First-principles data

NpNi2 (R-3m) | PBEsol | net moment: 0.00 μB per formula unit
rhombohedral CoRu (No. 166) | PBEsol (remark: not the ground state; doubtful) | total spin moment: 0.89 μB per formula unit
tetragonal ZrPd8 (No. 139) | r2SCAN | net moment per formula unit: 0.00 μB
triclinic BaBiHf7O16 (No. 1) | r²SCAN0 | net moment: 1.0 μB per formula unit
monoclinic FeCo2Pd2 (No. 12) | PBEsol (remark: another spin order may be lower) | magnetic moment per formula unit: 6.94 μB
LiMg3Pb2 (Ibam) | r2SCAN | total spin moment per formula unit: 0.00 μB
RuPtCuAl3 (Pmm2) | r2SCAN | net moment: 0.01 μB per formula unit
hexagonal Mn2AsTe (No. 187) | r2SCAN | magnetic moment: 0.00 μB per formula unit